Computed values

Calculations on CuGa2LaRu [P4/nmm] with r²SCAN yield a bandwidth of hyperbolic dispersion of 0.00 eV and an average interband contribution to Im(ε) in the 800–2500 nm range of 41.
With r2SCAN+rVV10, we obtain for AuIn3Zr4 [P4/mmm] a shear modulus μ of 55 GPa and a modulus of elasticity of 141 GPa.
Calculations on amorphous HfO2 covered by Pb3Pt with r²SCAN (remark: a learned potential made the glass; this method failed a lab check: effective work function on HfO₂) yield a WF_eff of 4.201 eV.
Calculations on BBrO3Zn2 [R-3c] with r²SCAN yield a formation energy relative to the convex hull of 23 meV per atom, a cohesive energy (E_coh) of 4.57 eV per atom and a mass density of 3.38 g/cc.
With r²SCAN, we obtain for Ga2MgSc3 [P4/mmm] a mean net atomic charge of Sc from Bader analysis of 1.26 e and a mean net atomic charge of Ga from Bader analysis of -1.72 e.
With r2SCAN+rVV10, we obtain for BaCu2Sr [P63mc] a principal EFG component Vzz at the Ba site of -6.37 ×10²¹ V/m², a ηQ(Ba) of 0.00, an absolute value of the nuclear quadrupole coupling constant of barium of 36.4 MHz, a position of the highest-frequency peak in the barium NQR spectrum of 18.2 MHz, a principal EFG component Vzz at the Sr site of -0.43 ×10²¹ V/m² and a ηQ(Sr) of 0.00.
Calculations on Mg2Zn4Zr [Immm] with r²SCAN yield an absolute value of the nuclear quadrupole coupling constant of zirconium of 42.5 MHz and a position of the highest-frequency peak in the zirconium NQR spectrum of 12.6 MHz.
Calculations on the (1 0 0) B4ErMo surface [Pbam] (top layer B (out of ErMoB), then B, ErMo (out of ErMoB) and B, from the bulk band edges) with r²SCAN (remark: 4f levels left out) yield a surface ionization potential (IP) of 4.58 eV.
With r²SCAN, we obtain for Dy5Tl3 [P63/mcm] an average QTAIM atomic volume of Dy of 22.4 Å³ and an average QTAIM atomic volume of Tl of 39.5 Å³.
With r²SCAN, we obtain for the (1 1 2) Ge2Mn2Tb surface [I4/mmm] a specific surface energy of 1.27 J/m2.
With r²SCAN, we obtain for MnRhRuSb [F-43m] an average QTAIM atomic volume of Mn of 10.5 Å³, an average QTAIM atomic volume of Ru of 16.9 Å³, an average QTAIM atomic volume of Rh of 16.8 Å³ and an average QTAIM atomic volume of Sb of 16.6 Å³.
With r2SCAN + SOC, we obtain for Co2FeY [R-3m] a Co orbital moment for magnetization along the c axis of 0.090 μB and an orbital moment per Co atom (M ∥ a) of 0.084 μB.
With r²SCAN, we obtain for K6Ti2O7 [P21/c] an electron effective mass at 24° from the normal to the bc plane of 0.58 m0, an electron m* (∥ b) of 0.59 m0 and an electron mass 4° off the [10−1] direction of 0.66 m0.
With r²SCAN, we obtain for the (1 0 1) δ-dinickel silicide surface (spin-unpolarized) a work function φ of 4.95 eV. Experiment gives Ni2Si (Pnma) a work function of 4.94 eV.
Calculations on F6HfMn [Fm-3m] with TPSS yield a volume of 17.4 A^3/atom.
With r2SCAN + SOC, we obtain for Fe2Co2Pt3 [Cmmm] a magnetization due to electron spin of 1.43 T.
With r2SCAN+rVV10 shifted to the HSE06 gap, we obtain for C14H13AgClN5O4 [P21/m] a direct-transition absorption onset at α = 1 × 10⁴ cm⁻¹ of 2.96 eV, a computed offset of the absorption onset above the band gap of 0.13 eV, a direct-transition absorption onset at α = 10 × 10⁴ cm⁻¹ of 3.54 eV, an optical absorption coefficient for vertical transitions at a wavelength of 589 nm of 0.00 per μm and an ideal solar cell efficiency for a 0.5 μm thick absorber with direct absorption only of 3.8 %.
With r2SCAN+rVV10, we obtain for CmPSe4 [P-1] an effective mass of electrons in the layer plane of 0.64 m0, an electron DOS effective mass of 1.4 m0, an effective density of states for electrons at T = 300 K of 4e+19 cm^-3, an energy distance to the next-lowest conduction band with the same spin orientation of 0.35 eV, a hole mass of 1.8 m0 and an in-plane mh* of 1.8 m0.
With LAK, we obtain for Co2Ge2Ni [P4/mbm] (at 5 GPa) a density of states within about 0.2 eV of the Fermi energy of 0.655 states/eV per atom.
Calculations on Bi2S3Sb2Se3 [R3m] with rVV10 yield a lowest optical phonon frequency at Γ (imaginary shown as negative) of 18.19 cm-1.
With HSE06 + SOC, we obtain for Ag6SiO4(SO4) [I41/amd] an electron effective mass along the lightest direction of 0.50 m0, a conduction-band effective mass along the heaviest axis of 0.73 m0, an electron DOS effective mass of 0.63 m0, an effective density of states for electrons at T = 300 K of 1.3e+19 cm^-3, a hole mass of 1.3 m0 and a hole effective mass along the lightest direction of 1.2 m0.
Calculations on Ag6SF5 [C2/m] with r²SCAN yield an average QTAIM atomic volume of Ag of 17.1 Å³, an average QTAIM atomic volume of S of 17.9 Å³ and an average QTAIM atomic volume of F of 12.0 Å³.
With PET-OMAD-S (machine-learned potential), we obtain for MoNbTaW [F-43m] a bulk modulus B of 217 GPa.
Calculations on BaZr(AsO4)2 [P-3] with r²SCAN yield an As–O nearest-neighbor distance of 1.65 Å, a Zr–O nearest-neighbor distance of 2.08 Å and a Ba–O nearest-neighbor distance of 3.01 Å.
Calculations on AlLiSi2Y4 [C2/m] with r²SCAN yield an average energy of a set of vacancies of 1.20 eV.
Calculations on IrRhSr2 [Cm] with r2SCAN+rVV10 yield a principal EFG component Vzz at the Rh site of 3.83 ×10²¹ V/m² and a ηQ(Rh) of 0.86.
With r2SCAN + SOC, we obtain for La2NiP3Rh4 [P-4m2] a magnetocrystalline anisotropy constant of -0.19 MJ/m³ and a magnetic anisotropy energy (MAE) of -0.20 meV per magnetic atom.
Calculations on Cd2K2OSe2 [C2/m] with GW (G0W0@r2SCAN) yield a computed direct gap Eg,dir of 2.615 eV.
With GGA-PBEsol, we obtain for BaCdO2 [P4/nmm] a strong-absorption onset (α = 10 μm⁻¹) of 2.786 eV, an optical reflectance for 589 nm light of 18.96 %, a real refractive index (589 nm) of 2.521, an optical extinction coefficient at a wavelength of 589 nm of 0.212, a real refractive index (193 nm) of 1.905 and an optical extinction coefficient at a wavelength of 193 nm of 1.341.
Calculations on Co4Fe3Ga [P4/mmm] with r²SCAN yield a shear modulus μ of 114 GPa, a modulus of elasticity of 290 GPa, a lateral contraction ratio ν of 0.27, a mass density of 8.56 g/cc, a bulk modulus under hydrostatic loading of 205 GPa and an A^U of 0.57.
With r²SCAN, we obtain for Ba2Ga3MgZn4 [P-4m2] an ωp of 4.45 eV, a √⟨v_F²⟩ of 6.36 ×10⁵ m/s, a ρ0 × λ of 16.7 ×10⁻¹⁶ Ω m², an ωp,min of 3.99 eV, a max. plasma freq. of 4.67 eV and a ρ0λ along the best axis of 15.0 ×10⁻¹⁶ Ω m².
Calculations on As2Ge3Te6 [R-3m] with HSE yield a computed min. direct gap of 0.44 eV and a computed band gap with SOC of 0.17 eV.